We ran r2SCAN+rVV10 on F-43m ZnS(110) on Pnma LaRhO3(100) and found that its work of separation is 1.66 J/m², its shortest distance across is 2.05 Å and its interface dipole is 0.362 eV.